First-principles data

OFR2 gives NiV (space group P4/mmm, no. 123) a cell volume V of 22.94 Å³, a number of atoms in the cell of 2 and a volume per atom of 11.47 Å³.
HSE06 predicts that C2PbSc4Zn (space group P-6m2, no. 187) has a volume of the unit cell of 145.3 Å³ and a number of formula units Z of 1.
HSE06 gives AgS4SrTa (space group P21/m, no. 11) (remark: doubtful: it relaxed to a cell whose proportions differ from the given one's by over 8%) a unit-cell volume (14 atoms) of 376.6 Å³ and a volume per atom of 26.90 Å³.
r2SCAN predicts that Sr3AgO4 (space group Pm-3m) has a volume of the conventional unit cell of 128.5 Å³, a number of formula units Z of 1 and a volume per atom of 16.06 Å³.
SevenNet-0 (machine-learned potential) gives Ga3InSb4 (space group Pmm2, no. 25) a unit cell volume of 253.1 Å³, a number of formula units Z of 1 and a volume per atom of 31.63 Å³.
r2SCAN gives wurtz-stannite CdCu2Se4Si a unit cell volume of 357.9 Å³ and a number of formula units Z of 2.
r2SCAN gives AlNSc4Sn (space group Cmcm, no. 63) a cell volume of 561.7 Å³ and a number of atoms in the cell of 28.
TM predicts that Cl6Cs2KV (space group Fm-3m, no. 225) has a unit-cell volume (Z = 4) of 1188 Å³.
rVV10 gives C4H12Si (space group Pnma, no. 62) a cell volume of 612.7 Å³, a number of atoms in the cell of 68 and a volume per atom of 9.011 Å³.
r2SCAN predicts that Ca2O16Zr7 (space group P-1, no. 2) has a volume of the conventional unit cell (Z = 1) of 312.8 Å³ and a volume per atom of 12.51 Å³.
PET-OMat-S (machine-learned potential) predicts that Sb2Se5Sn2 (space group Cm, no. 8) has a cell volume (Z = 2) of 527.9 Å³ and a volume per atom of 29.33 Å³.
r2SCAN gives Sr2AgAu (space group Pmc21) a volume of the conventional unit cell (8 atoms) of 242.7 Å³ and a volume per atom of 30.34 Å³.
r2SCAN+U predicts that CsIrO6Pu (space group C2/m, no. 12) has a unit-cell volume (Z = 4) of 607.7 Å³.
r2SCAN gives Bi2Sn2Sr (space group R-3m, no. 166) a unit-cell volume (hexagonal axes) of 517.4 Å³ and a number of atoms in the cell of 15.
MACE-MPA-0 (machine-learned potential) predicts that In2GaAlSb4 (space group P1) has a unit cell volume of 263.3 Å³ and a number of formula units Z of 1.
r2SCAN+rVV10 gives AgF2InO (space group Pnma, no. 62) a cell volume of 270.0 Å³, a number of atoms in the cell of 20 and a volume per atom of 13.50 Å³.
r2SCAN predicts that GaTaV (space group Cmcm, no. 63) has a unit cell volume (Z = 8) of 362.4 Å³ and a volume per atom of 15.10 Å³.
r2SCAN gives Sc6Pd2Zn (space group Immm) a unit cell volume (Z = 4) of 752.0 Å³.
r2SCAN gives Bi7C20In9Pb4TeTi8Zr28 (space group Cm, no. 8) a unit cell volume of 2954 Å³ and a number of formula units Z of 2.
r2SCAN gives CaCs2O8S2 (space group R-3m, no. 166) a unit-cell volume (hexagonal axes, Z = 3) of 629.0 Å³.
r2SCAN predicts that CsF6MnV (space group P312, no. 149) has a cell volume V (9 atoms) of 168.2 Å³.
PBEsol predicts that HgMg3Se2Te2 (space group R3m) has a unit cell volume (hexagonal axes) of 721.7 Å³, a number of formula units Z of 3 and a volume per atom of 30.07 Å³.
r2SCAN+D3(BJ)-ATM gives AlInScY (space group P4mm, no. 99) a unit-cell volume (Z = 1) of 89.94 Å³ and a volume per atom of 22.48 Å³.
r2SCAN+rVV10 gives BiAl4Se5 (space group P1) a unit-cell volume of 519.2 Å³ and a number of atoms in the cell of 20.